First-principles data

formula, symmetry, functional, result
orthorhombic Ra2Cd(PO4)(P2O7), #44, r2SCAN, net magnetic moment μ 0.06 μB/atom
monoclinic LaFeC2, #9, r2SCAN, Vzz(La) 3.85 ×10²¹ V/m²; EFG asymmetry (La) 0.83; magnitude of CQ(La) 19.2 MHz; maximum lanthanum nuclear quadrupole resonance (NQR) frequency 3.81 MHz; Vzz(Fe) 8.70 ×10²¹ V/m²; EFG asymmetry (Fe) 0.74